DFT results

According to SCAN, SrMg3S4 (space group P4/mmm) has a cell volume (8 atoms) of 163.4 Å³.
According to HSE06, Ta2O5 (space group C2/m) has a unit cell volume of 252.6 Å³ and a number of atoms in the cell of 14.
According to r²SCAN, Y2Cr2C3 (space group C2/m) has a conventional cell volume (Z = 2) of 193.9 Å³.
According to HSE12s, Al5Cu2Ni2Ru (space group No. 38) has a unit cell volume of 250.2 Å³ and a number of formula units Z of 2.
At the PET-OMat-S (machine-learned potential) level, Ga4Sb3N (space group No. 215) shows a cell volume of 195.0 Å³ and a number of atoms in the cell of 8.
At the RPBE level, monoclinic WO3 (space group No. 14) shows a volume of the conventional unit cell (32 atoms) of 472.0 Å³.
According to LDA, rock-salt ZrS (space group No. 225) has a unit-cell volume of 135.2 Å³ and a number of atoms in the cell of 8.
According to PBEsol, PtNiSb2 (space group No. 164) has a conventional cell volume (Z = 1) of 74.76 Å³.
At the SevenNet-l3i5 (machine-learned potential) level, Zn4CuNi2 (space group No. 139) shows a unit cell volume of 192.0 Å³ and a number of formula units Z of 2.
At the r²SCAN level, Cs2TeO3 (space group No. 150) shows a conventional cell volume of 319.6 Å³, a number of atoms in the cell of 12 and a volume per atom of 26.63 Å³.
According to PET-MAD-S 1.6 (machine-learned potential), SnPt3 (space group No. 194) has a conventional cell volume of 130.1 Å³ and a number of formula units Z of 2.
According to GFN1-xTB (tight binding), Pb3Se2Te (space group No. 15) has a unit cell volume (24 atoms) of 653.4 Å³.